Calculated properties

Within r²SCAN+rVV10, Sr4Se3S (P2/c) is found to have an average net Bader charge per Sr atom of 1.51 e, an average net Bader charge per Se atom of -1.50 e and an average net Bader charge per S atom of -1.54 e.
Within r²SCAN+rVV10, Mn2PtTe6 (P-31m) is found to have a manganese electric field gradient (Vzz) of 1.16 ×10²¹ V/m², a Mn quadrupolar asymmetry parameter ηQ of 0.00, a magnitude of CQ(Mn) of 9.24 MHz, a maximum manganese nuclear quadrupole resonance (NQR) frequency of 2.77 MHz, a tellurium electric field gradient (Vzz) of 19.2 ×10²¹ V/m² and a Te quadrupolar asymmetry parameter ηQ of 0.43.